Calculated properties

* ZrSi(010)/SrGeO<sub>3</sub>(11-1): r2SCAN+rVV10 shortest distance across 1.68 Å, interface dipole 0.17 eV
* Ni2Si(001) [Pnma]/BaSnF6(01-12) [R-3]: r2SCAN+rVV10 shortest distance across 2.10 Å, interface dipole 0.39 eV
* ScS(100)/Th<sub>2</sub>N<sub>2</sub>Te(103): r2SCAN+rVV10 shortest distance across 2.15 Å, interface dipole 0.0137 eV
* Al(100)/MnO(100): r2SCAN+rVV10 shortest distance across 1.86 Å, interface dipole 1.11 eV
* HfRu(100)/Ba<sub>3</sub>Nb<sub>2</sub>O<sub>8</sub>(01-12): r2SCAN+rVV10 shortest distance across 2.05 Å, interface dipole 2.13 eV
* Y<sub>3</sub>Al<sub>5</sub>O<sub>12</sub>(110)/NbFeSb(110): r2SCAN+rVV10 shortest distance across 1.88 Å
* NbP(001)/FePd(001), fit 2: r2SCAN+rVV10 shortest distance across 2.35 Å
* Ia-3d Y3Al5O12(110) on R3m GeTe(11-20): r2SCAN+rVV10 shortest distance across 1.82 Å
* Pm-3m NiAl(110) on Pnma SnSe(100): r2SCAN+rVV10 shortest distance across 2.55 Å, interface dipole 0.64 eV
* NbIr<sub>3</sub>(100)/LiI(100): r2SCAN+rVV10 shortest distance across 2.70 Å, interface dipole 1.50 eV
* SiO<sub>2</sub>(101) (I-42d)/Ba<sub>5</sub>Ta<sub>4</sub>O<sub>15</sub>(0001): r2SCAN+rVV10 shortest distance across 2.71 Å
* Cmcm Pd3Te2(010) on F-43m TiNiSn(110): r2SCAN+rVV10 shortest distance across 2.50 Å, interface dipole 0.64 eV